Calculated properties

r2SCAN meta-GGA run on EuTl3 (Pm-3m) finished: DOS at the Fermi level (SOC included) = 0.76 per eV per atom
r2SCAN meta-GGA run on Al1 Mn1 Os2 (Fm-3m, cubic) finished: DOS at the Fermi level (SOC included) = 0.40 per eV per atom, cohesive energy including spin-orbit coupling = 5.91 eV/atom
r2SCAN meta-GGA run on YbCo5P3 (Pnma) finished: DOS at the Fermi level (SOC included) = 0.78 per eV per atom
r2SCAN+rVV10 run on Sb1 Sc1 Sr1 (P4/nmm, tetragonal) finished: DOS at the Fermi level (SOC included) = 0.62 per eV per atom
r2SCAN meta-GGA run on PaPdPN (P4/nmm) finished: DOS at the Fermi level (SOC included) = 1.01 per eV per atom
r2SCAN meta-GGA run on Au1 Ca1 Fe1 P1 (P4/nmm, tetragonal) finished: DOS at the Fermi level (SOC included) = 0.35 per eV per atom
r2SCAN+rVV10 run on Sc3SbTe2 (Immm) finished: DOS at the Fermi level (SOC included) = 0.62 per eV per atom
r2SCAN meta-GGA run on Am1 Bi1 O7 Ru2 (Imma, orthorhombic) finished: DOS at the Fermi level (SOC included) = 0.34 per eV per atom
r2SCAN meta-GGA run on ordered BaAu2In1.5Ga0.5 (P-4m2, tetragonal) finished: DOS at the Fermi level (SOC included) = 0.52 per eV per atom